DFT results

Formula & Symmetry & Case & Theory & Remark & Result \\
\hline
Ba2Ag2Au3 & Cmcm & - & r2SCAN meta-GGA & - & colour CIELAB (L*) 78; colour CIELAB (a*) -2; colour CIELAB (b*) 9; colour CIELAB (C*) 9 \\
Al-terminated Ti2AlC (0001) with a CoAl (110) overlayer & - & - & r²SCAN+rVV10 & - & work of separation 3.52 J/m²; work of adhesion (at most twice the metal's surface energy) 3.52 J/m²; contact angle 72 degrees; spacing 2.08 Å \\
zinc yttrium nitride (ZnY3N) & Pmmm & on the lattice of MgY3N & r2SCAN meta-GGA & without LO-TO splitting & highest zone-center phonon frequency 367 cm-1 \\
SO2 & P21 & at 3 GPa & DD-r²SCANH & - & theoretical smallest direct gap 6.540 eV \\
magnesium zirconium nitride (MgZrN2) & R-3m & holes & HSE06 + SOC & - & Seebeck coefficient at 600 K (doping 1e+18 per cm³) 712 μV/K; Seebeck coefficient at 600 K (doping 1e+19 per cm³) 514 μV/K; Seebeck coefficient at 600 K (doping 1e+20 per cm³) 318 μV/K; Seebeck coefficient at 600 K (doping 1e+21 per cm³) 134 μV/K \\
manganese rhodium phosphide (Mn3RhP2) & Pmc2_1 & - & r²SCAN + SOC & - & spin magnetisation 0.63 T \\
HfTa2Ru intermetallic & Immm & - & r2SCAN meta-GGA & - & states at the Fermi level per eV per atom of its element (Hf 5d) 0.37; states at the Fermi level per eV per atom of its element (Ta 5d) 0.44; states at the Fermi level per eV per atom of its element (Ru 4d) 0.18 \\
indium tin gallium oxide glass (Sn/(In+Sn+Ga) = 0.45, Ga/(In+Sn+Ga) = 0.07) & - & - & r²SCAN+rVV10 & a learned potential made the glass & density 6.66 g/cm³ \\
LaAu6Ga4 & P-6m2 & - & r2SCAN meta-GGA & - & electrons per atom (filled shells, Ga 4s) 1.3; band centre from the Fermi level (filled shells, Ga 4s) -6.86 eV; electrons per atom (filled shells, Ga 4p) 2.4; band centre from the Fermi level (filled shells, Ga 4p) -3.91 eV \\
Ta3GaB2 & P63/mmc & - & r2SCAN meta-GGA & - & volume 14.0 Å³/atom \\
C13H22N2O & P-1 & - & r²SCAN+rVV10 & - & nearest neighbours (H–N) 1.02 Å; nearest neighbours (C–H) 1.09 Å; nearest neighbours (C–O) 1.24 Å; nearest neighbours (C–N) 1.33 Å \\
calcium gallium nitride (CaGaN) & P4/nmm & - & HSE06 + SOC & - & undoped conductivity over relaxation time (300 K) 410 ×10¹⁸ per Ω m s; undoped conductivity over relaxation time (600 K) 410 ×10¹⁸ per Ω m s; undoped conductivity over relaxation time (900 K) 410 ×10¹⁸ per Ω m s \\